ordered Mg$_{0.5}$Zn$_{0.5}$GeTe$_2$ in P3m1 by r2SCAN+rVV10 → net magnetic moment μ 0.00 μB per atom
Li$_2$Rh$_2$Be$_{15}$ in P$\bar{6}$m2 by PBE → ρ$_{calc}$ 3.41 g/cm^3, energy above the convex hull of competing phases -8 meV per atom, cohesive energy (E$_{coh}$) 3.96 eV per atom, DOS at the Fermi level 0.22 per eV per atom
Sn incorporated into Al$_{48}$N$_{48}$ by r2SCAN (Freysoldt) → depth of the thermodynamic transition level ε(+/−) 0.961 eV, U (correlation energy) -0.301 eV, vertical (optical) ionisation energy 2.21 eV
kuznetsovite (Hg$_3$(AsO$_4$)Cl) by r2SCAN → ρ$_{calc}$ 8.50 g/cm^3, energy above the convex hull of competing phases -12 meV per atom, cohesive energy (E$_{coh}$) 2.75 eV per atom
Pm$_4$S$_3$ in R$\bar{3}$m by r2SCAN+rVV10 → formation energy -2.00 eV per atom
CaSiN$_2$ in P4$_1$2$_1$2 by r2SCAN → ρ$_{calc}$ 3.22 g/cm^3, energy above the convex hull of competing phases 14 meV per atom, cohesive energy (E$_{coh}$) 5.50 eV per atom
Li2TiTeO6 in Pnn2 by HSE06 (remark: without LO-TO splitting) → highest Γ-point phonon frequency 831 1/cm
Al$_2$O$_2$ClF in P2$_1$/m by vdW-DF-cx → E$_{exfol}$ 14.6 meV/Å^2
MgBe$_2$N$_2$ in P$\bar{3}$m1, +1% strain applied along the [0001] axis by GW (G0W0 from PBE) → calculated smallest direct gap 6.520 eV
BeP2O6 in I-42m by PBE → formation energy -2.30 eV per atom
KMgH3 in Pm-3m by r2SCAN+rVV10 → formation energy -0.38 eV per atom
NbMoS3Se, sheet by GFN1-xTB (tight binding) → density of electronic states g(E) within roughly 0.4 eV on either side of the Fermi level 0.585 states/eV per atom